DFT results

Calculations on ordered Ga0.75Al0.25Sb (P-43m) with MPB, on r²SCAN+rVV10 with the gap of HSE06 (remark: the shortest wavelength that was tried) yield a shortest wavelength at which a waveguide's dispersion is anomalous of 1294 nm.